First-principles data

ZrS2 monolayer supported on Cd(10-10) / r²SCAN+rVV10 / vacuum level shift on adding the 2D layer: 1.11 eV